formula & symmetry & system & functional & remark & result \\
\hline
In3 Ni6 Rb1 Sb2 & P$\bar{3}$m1 & - & r²SCAN+rVV10 & - & formation energy per atom -0.17 eV atom⁻¹ \\
Al1 Ba1 Ga1 Se4 & P4/nbm & absolute temperature 300 K & r²SCAN+rVV10 & - & frequency at which the normalised accumulated lattice thermal conductivity for 100 nm crystallites reaches 50% 56 cm^-1; frequency at which the normalised accumulated lattice thermal conductivity for 100 nm crystallites reaches 90% 145 cm^-1 \\
InBr3 & R-3 & interstitial In & r²SCAN+rVV10 with HSE06 band edges & further charges may be stable & ZPL (e⁻ capture at q = +2) 1.96 eV; Franck–Condon relaxation energy on electron trapping by the +2 charge state 0.80 eV; PL peak position for radiative electron capture by the +2 charge state 1.17 eV; emission bandwidth at room temperature for electron capture by a center of charge +2 0.48 eV \\
Ga6 Pt1 Y1 & P4/mmm & - & DFT (r2SCAN) & - & 11 component of the elastic stiffness tensor in Voigt notation 121 GPa; 12 component of the elastic stiffness tensor in Voigt notation 69.1 GPa; 13 component of the elastic stiffness tensor in Voigt notation 88.6 GPa; 33 component of the elastic stiffness tensor in Voigt notation 124 GPa; 44 component of the elastic stiffness tensor in Voigt notation 28.5 GPa; 66 component of the elastic stiffness tensor in Voigt notation 20.0 GPa \\
C9H13ClN2O5 & P-1 & - & r²SCAN+rVV10 & - & average atomic basin volume of carbon from Bader analysis 9.2 Å³; average atomic basin volume of hydrogen from Bader analysis 5.7 Å³; average atomic basin volume of oxygen from Bader analysis 16.3 Å³; average atomic basin volume of nitrogen from Bader analysis 12.9 Å³; average atomic basin volume of chlorine from Bader analysis 5.3 Å³ \\
Pd1 Y3 & Pnma & - & DFT (r2SCAN) & - & density ρ 5.48 g/cm3; decomposition energy (negative if stable) -12 meV per atom; cohesive energy 4.60 eV atom⁻¹; density of states at the Fermi level 0.92 per eV per atom \\
Hg1 O2 Yb1 & R$\bar{3}$m & - & DFT (r2SCAN) & - & principal EFG component V$_{zz}$ at the O site 7.93 ×10²¹ V/m²; electric field gradient asymmetry η at the oxygen nucleus 0.01; absolute value of the nuclear quadrupole coupling constant of oxygen 4.91 MHz; highest O NQR frequency 1.47 MHz \\
Ca1 F4 Pd1 & I4/mcm & - & DFT (r2SCAN) & - & mean Bader charge on calcium atoms 1.71 e; mean Bader charge on palladium atoms 1.17 e; mean Bader charge on fluorine atoms -0.72 e \\
Si2GeSn & P-3m1 & Bi substituting for Ge, 1 in 8 & DFT (PBEsol) & - & DOS within ~0.4 eV of E$_F$ 0.161 states/eV per atom \\
Ca2 Mg1 Sr8 & C2/m & - & DFT (r2SCAN) & - & absolute value of the nuclear quadrupole coupling constant of magnesium 2.04 MHz; highest Mg NQR frequency 0.578 MHz \\
H3 Ni1 Sc1 & Cmcm & - & DFT (r2SCAN) & - & rms electron velocity at the Fermi level 3.78 10⁵ m/s; plasma frequency along the a axis 5.39 eV; plasma frequency along the b axis 2.63 eV; ħω_p,c 3.28 eV \\
monolayer BiOI supported on Cr(110) & - & - & r²SCAN+rVV10 with HSE06 band edges & this method failed a lab check: a barrier's change between two contacts, against spectra & φ$_{Bp}$ 2.662 eV \\
C$_{16}$H$_{12}$MnN$_2$O$_4$ & P$\bar{1}$ & - & r²SCAN+rVV10 & - & magnetization M 0.00 Bohr magnetons per atom \\
ordered K$_{0.5}$Na$_{0.5}$MnCl$_3$ & C2/c & - & r²SCAN+U+rVV10 & - & energy above the hull (EAH) 87 meV per atom; density ρ 2.28 g/cm3 \\
ordered BeSe$_{0.25}$S$_{0.75}$ & I$\bar{4}$2m & temperature: 300 & Boltzmann equation in the hybrid HSE06 & - & average κ$_L$ at room temperature (HSE06, BTE) 68.38 W/(m·K); HSE06 lattice thermal conductivity along the least conductive direction at room temperature 67.0 W/(m·K); ratio of κ$_L$ along the most conductive direction to that along the least conductive at room temperature (Boltzmann transport, HSE06) 1.07; mode-averaged relative phonon linewidth ⟨Γ/ω⟩ (HSE06 + BTE, 300 K) 0.30 %; coherence fraction κ$_C$/κ$_L$ at room temperature (HSE06, BTE) 0.23 % \\
S1 Se5 Sn1 Zr2 & P3m1 & - & rev-vdW-DF2 & doubtful: the gap is so narrow that the bands may be inverted & hole effective mass m$_h$* harmonically averaged over directions 0.275 mₑ \\